Computed values

Cu2PdFe (P4mm) by MACE-MPA-0 (machine-learned potential) => lowest optical-branch frequency at the BZ center (negative for an imaginary mode) 107.0 cm-1
ε-Fe2N-type V2C by PBEsol => lowest optical-branch frequency at the BZ center (negative for an imaginary mode) 188.3 cm-1, basal-plane resistivity due to electron-phonon scattering at 300 K 38.87 μΩ-cm, ρph(300 K) along c 25.59 μΩ-cm, electron-phonon coupling strength λ 0.256, conduction-electron mean free path at 300 K 5.362 nm